First-principles data

formula; symmetry; theory; remark; result
hexagonal Y₃NiPt₂Pb₃; P6̄2m; DFT (r2SCAN); -; "volume of the conventional unit cell 197.4 Å³; number of atoms in the cell 9"
tetragonal Ca₂MnIr₃Ge₄; P4̄m2; DFT (r2SCAN); -; "volume of the conventional unit cell (Z = 1) 181.3 Å³; volume per atom 18.13 Å³"
Co2PdFe; P21/m; DFT (PBEsol); -; "volume of the conventional unit cell 94.36 Å³; number of formula units Z 2"
monoclinic KGaSe₂; C2/c; DFT (LDA); doubtful: it relaxed to a cell whose proportions differ from the given one's by over 8%; "volume of the conventional unit cell 437.5 Å³; number of atoms in the cell 16"
hexagonal ZrTe₂; P6₃mc; rev-vdW-DF2; -; volume of the conventional unit cell (Z = 2) 183.5 Å³
YbPdAl; Cmcm; DFT (r2SCAN); -; "volume of the conventional unit cell (12 atoms) 237.1 Å³; volume per atom 19.76 Å³"
tetragonal Pt₂CuAl; P4/mmm; mBEEF; -; "volume of the conventional unit cell (Z = 1) 53.39 Å³; volume per atom 13.35 Å³"
orthorhombic Y₂ZrGeSe₆; Pnnm; r2SCAN+rVV10; -; "volume of the conventional unit cell 953.6 Å³; number of atoms in the cell 40"
orthorhombic Tl₂Cu₃Pd₂PtO₈; Pmm2; r2SCAN+rVV10; -; "volume of the conventional unit cell 188.6 Å³; number of formula units Z 1"
tetragonal Lu₄YON₄; I4/m; DFT (PBE); -; "volume of the conventional unit cell (20 atoms) 272.0 Å³; volume per atom 13.60 Å³"
monoclinic YCo₃Ti₂N₄; C2/m; DFT (r2SCAN); -; "volume of the conventional unit cell 1778 Å³; number of formula units Z 16"
orthorhombic ordered Zn₀.₂₅Cd₀.₇₅O; Pmmm; DFT (PBEsol); -; volume of the conventional unit cell (8 atoms) 97.19 Å³
rhombohedral HgPdF₆; R3̄; r2SCAN+rVV10; -; "volume of the conventional unit cell (hexagonal axes) 320.6 Å³; number of formula units Z 3"
hcp Ta; P63/mmc; OFR2; -; volume of the conventional unit cell (2 atoms) 36.49 Å³
rhombohedral CdHg₂ZnTe₄; R3m; hybrid DFT (HSE06); -; "volume of the conventional unit cell (hexagonal axes) 809.7 Å³; number of atoms in the cell 24"
orthorhombic YSc₅Au₆; Immm; DFT (r2SCAN); -; "volume of the conventional unit cell 479.3 Å³; number of atoms in the cell 24"
trigonal Cu₅Sn₄Sb₂; P3̄m1; DFT (r2SCAN); -; volume of the conventional unit cell (11 atoms) 217.5 Å³
cubic Nb₃Mo₁₃; Pm3̄m; MACE-MPA-0 (machine-learned potential); -; "volume of the conventional unit cell 258.1 Å³; number of formula units Z 1; volume per atom 16.13 Å³"
monoclinic SrGaTaO₅; C2/c; DFT (r2SCAN); -; "volume of the conventional unit cell 436.5 Å³; number of atoms in the cell 32"
rhombohedral TlBS₂; R3̄m; DFT (r2SCAN); -; "volume of the conventional unit cell (hexagonal axes, 72 atoms) 1540 Å³; volume per atom 21.39 Å³"
tetragonal KCdClF₂; P4/mmm; DFT (r2SCAN); -; "volume of the conventional unit cell 101.6 Å³; number of formula units Z 1"
tetragonal AuCu₄; I4/m; DFT (r2SCAN); -; "volume of the conventional unit cell 127.4 Å³; number of formula units Z 2"
AgAu7CuSn2; Cm; DFT (PBEsol); -; volume of the conventional unit cell (Z = 2) 400.4 Å³
monoclinic ScAs₃Te₆; P2₁/m; r2SCAN+rVV10; -; "volume of the conventional unit cell 578.2 Å³; number of formula units Z 2; volume per atom 28.91 Å³"